crystal	symmetry	functional	calculated Eg^dir [eV]
Rb4NpF10	I4/m	hybrid DFT (HSE06)	1.15
monoclinic PbPdF5	C2/c	hybrid DFT (HSE06)	3.09